Calculated properties

According to r2SCAN, Ce2Pt8P (space group #38) has a magnitude of ms(Ce) with SOC of 0.84 μB and a net spin magnetic moment including spin–orbit interaction of 1.65 μB per formula unit.

At the r2SCAN level, UIr2Si2 (space group #139) shows a magnitude of ms(U) with SOC of 2.08 μB.

According to r2SCAN+rVV10, TlNpH2F8 (space group #2) has a magnitude of ms(Np) with SOC of 1.64 μB and a net spin magnetic moment including spin–orbit interaction of 1.90 μB per formula unit.

At the r2SCAN+rVV10 level, RbNpS2 (space group P63/mmc) shows a magnitude of ms(Np) with SOC of 3.53 μB and a net spin magnetic moment including spin–orbit interaction of 3.88 μB per formula unit.

At the r2SCAN level, ZnPuF6·3H2O (space group #15) shows a magnitude of ms(Pu) with SOC of 3.40 μB and a net spin magnetic moment including spin–orbit interaction of 3.85 μB per formula unit.

According to r2SCAN, Pd5Au (space group #65) has a magnitude of ms(Pd) with SOC of 0.25 μB and a net spin magnetic moment including spin–orbit interaction of 1.19 μB per formula unit.

At the r2SCAN level, UCo2Zn20 (space group Fd-3m) shows a magnitude of ms(U) with SOC of 2.14 μB, a magnitude of ms(Co) with SOC of 0.41 μB and a net spin magnetic moment including spin–orbit interaction of 1.98 μB per formula unit.

At the r2SCAN+rVV10 level, Fr2MnVS4 (space group C2/c) shows a magnitude of ms(Mn) with SOC of 3.86 μB and a magnitude of ms(V) with SOC of 0.47 μB.

At the r2SCAN+U level, NaAc3Co2O9 (space group #150) shows a magnitude of ms(Co) with SOC of 1.03 μB.

At the r2SCAN level, Ni5Pd5Pt2 (space group #12) shows a magnitude of ms(Ni) with SOC of 0.99 μB, a magnitude of ms(Pd) with SOC of 0.30 μB, a magnitude of ms(Pt) with SOC of 0.41 μB and a net spin magnetic moment including spin–orbit interaction of 6.81 μB per formula unit.

According to r2SCAN+rVV10, LiTl3U2Se6 (space group C2/m) has a magnitude of ms(U) with SOC of 1.87 μB and a net spin magnetic moment including spin–orbit interaction of 3.77 μB per formula unit.

According to r2SCAN, VPd3Pt4 (space group #139) has a magnitude of ms(V) with SOC of 1.03 μB.

At the r2SCAN+rVV10 level, Hg2Cr2TiS6 (space group C2/m) shows a magnitude of ms(Cr) with SOC of 2.58 μB.

At the r2SCAN+rVV10 level, Cm6OsBr10 (space group #2) shows a magnitude of ms(Os) with SOC of 0.30 μB.

At the r2SCAN+U+rVV10 level, CsPb2MnBr8 (space group #2) shows a magnitude of ms(Mn) with SOC of 4.15 μB and a net spin magnetic moment including spin–orbit interaction of 4.01 μB per formula unit.

At the r2SCAN+rVV10 level, C16H14CuI2N2O5 (space group #2) shows a magnitude of ms(Cu) with SOC of 0.67 μB and a net spin magnetic moment including spin–orbit interaction of 1.00 μB per formula unit.

At the r2SCAN level, FePt7Cu4 (space group #12) shows a magnitude of ms(Fe) with SOC of 3.48 μB and a net spin magnetic moment including spin–orbit interaction of 4.70 μB per formula unit.

At the r2SCAN+rVV10 level, FrCdCmTe3 (space group #63) shows a Cm spin moment magnitude (with SOC) of 6.68 μB.

At the r2SCAN+rVV10 level, Cs3Y2NpS6 (space group #12) shows a magnitude of ms(Np) with SOC of 3.49 μB.

At the r2SCAN+U level, CuCrSbO6 (space group #102) shows a magnitude of ms(Cu) with SOC of 1.03 μB, a magnitude of ms(Cr) with SOC of 1.68 μB and a magnitude of ms(O) with SOC of 0.17 μB.

At the r2SCAN level, Pa2TeS (space group #166) shows a magnitude of ms(Pa) with SOC of 0.00 μB and a net spin magnetic moment including spin–orbit interaction of 0.00 μB per formula unit.

According to r2SCAN+rVV10, Ba2AcNpS6 (space group #14) has a magnitude of ms(Np) with SOC of 2.14 μB.

According to r2SCAN, Pd2MnSn (space group #123) has a magnitude of ms(Mn) with SOC of 4.28 μB.

According to r2SCAN+rVV10, Li2PaSe3 (space group Immm) has a magnitude of ms(Pa) with SOC of 0.89 μB.